Computed values

Calculations on F substituting for O in NaBS₂O₈ (P2/c) (site 4g at 0.16 0.15 0.99) with r²SCAN with HSE06 band edges yield a PL FWHM (300 K, electron capture, initial charge 0) of 1.00 eV. With r²SCAN+rVV10 with HSE06 band edges, we obtain for the O vacancy in praseodymium oxybromide (PrOBr) (P4/nmm) (remark: further charges may be stable) a PL FWHM (300 K, electron capture, initial charge +2) of 0.49 eV. Calculations on interstitial N in Ba₄TiN₄ (barium titanium nitride) (P1̄) with r²SCAN with HSE06 band edges yield a full width at half maximum of the emission band at room temperature for hole capture at charge -1 of 0.42 eV. Calculations on Ga vacancy in ScGa3N4 (Cm) (site 2a at 0.5 0 0.49) with DFT-HSE06 (remark: further charges may be stable) yield a full width at half maximum of the emission band at room temperature for hole capture at charge -2 of 0.46 eV. Calculations on Ga substituting for Li in rhombohedral lithium niobate (R3c) with r²SCAN with HSE06 band edges (remark: further charges may be stable) yield a full width at half maximum of the emission band at room temperature for hole capture at charge +1 of 0.57 eV. Calculations on Zr substituting for Y in 3R-YCuO₂ with r²SCAN with HSE06 band edges yield a full width at half maximum of the emission band at room temperature for hole capture at charge -1 of 0.53 eV. With r²SCAN with HSE06 band edges, we obtain for S vacancy in Mg2CdZnS4 (I-42m) a PL FWHM (300 K, electron capture, initial charge +1) of 0.55 eV. With r²SCAN with HSE06 band edges, we obtain for interstitial Li in RhF3 (R-3c) (remark: further charges may be stable) a full width at half maximum of the emission band at room temperature for hole capture at charge 0 of 0.34 eV. Calculations on Zr substituting for La in La₃CuSiSe₇ (P6₃) with r²SCAN+rVV10 with HSE06 band edges yield a full width at half maximum of the emission band at room temperature for hole capture at charge 0 of 0.31 eV. Calculations on a Si antisite on the N site in β-silicon nitride (site 2c at 1/3 2/3 0.25) with DD-RSH-CAM (remark: further charges may be stable) yield a full width at half maximum of the emission band at room temperature for hole capture at charge -1 of 0.64 eV. With r²SCAN with HSE06 band edges, we obtain for a vanadium antisite on the In site in wolframite-type indium vanadate (P2/c) (remark: further charges may be stable) a full width at half maximum of the emission band at room temperature for hole capture at charge +1 of 0.55 eV. Calculations on Si substituting for Ga in Sc₃Ga₅O₁₂ (scandium gallium oxide) (Ia3̄d) (site 24d at 0.38 0 0.25) with r²SCAN with HSE06 band edges (remark: further charges may be stable) yield a full width at half maximum of the emission band at room temperature for hole capture at charge 0 of 0.59 eV. Calculations on the As vacancy in MgIn₂SnAs₄ (magnesium indium tin arsenide) (I4̄2m) with r²SCAN+rVV10 with HSE06 band edges (remark: further charges may be stable) yield a full width at half maximum of the emission band at room temperature for hole capture at charge -1 of 0.26 eV. Calculations on the H vacancy in C₆H₅Cl₂NaO₄S (P2₁/c) (site 4e at 0.26 0.67 0.75) with r²SCAN+rVV10 with HSE06 band edges yield a full width at half maximum of the emission band at room temperature for hole capture at charge -1 of 0.63 eV. Calculations on Ga substituting for C in Si₂(CN₂)N₂ (Aea2) with r²SCAN with HSE06 band edges (remark: further charges may be stable) yield a PL FWHM (300 K, electron capture, initial charge 0) of 0.61 eV. With r²SCAN with HSE06 band edges, we obtain for N substituting for O in lithium ditungstate (Li₂W₂O₇) (P1̄) (site 2i at 0.05 0.11 0.63) a PL FWHM (300 K, electron capture, initial charge 0) of 0.71 eV. With r²SCAN+rVV10 with HSE06 band edges, we obtain for vanadium substituting for In in InSbS₃ (Pnma) a PL FWHM (300 K, electron capture, initial charge +1) of 0.38 eV. With r²SCAN with HSE06 band edges, we obtain for H in an interstitial position in arsenopyrite-type RuSbS a full width at half maximum of the emission band at room temperature for hole capture at charge 0 of 0.29 eV. Calculations on Co on Cu's site in CuGa2AsS2 (I-4m2) with r²SCAN with HSE06 band edges (remark: further charges may be stable) yield a full width at half maximum of the emission band at room temperature for hole capture at charge 0 of 0.25 eV. Calculations on N on S's site in orpiment (As2S3) (P21/c) (site 4e at 0.39 0.62 0.9) with r²SCAN+rVV10 with HSE06 band edges yield a PL FWHM (300 K, electron capture, initial charge 0) of 0.39 eV. Calculations on N substituting for S in marcasite iron disulfide with r²SCAN with HSE06 band edges yield a PL FWHM (300 K, electron capture, initial charge 0) of 0.29 eV. Calculations on Mg on La's site in La3InO6 (Cmc21) (site 8b at 0.2 0.39 0.04) with r²SCAN with HSE06 band edges (remark: further charges may be stable) yield a PL FWHM (300 K, electron capture, initial charge 0) of 0.76 eV. With r²SCAN with HSE06 band edges, we obtain for Cu substituting for Zn in zinc selenite (ZnSeO₃) (Pnma) a full width at half maximum of the emission band at room temperature for hole capture at charge -1 of 0.53 eV. Calculations on the Mg vacancy in MgZn₃Se₄ (magnesium zinc selenide) (I4̄2m) with r²SCAN with HSE06 band edges (remark: further charges may be stable) yield a PL FWHM (300 K, electron capture, initial charge -1) of 0.36 eV.